Co3Ru [Pm-3m, cubic]; AM05; magnetic moment 2.95 μB per formula unit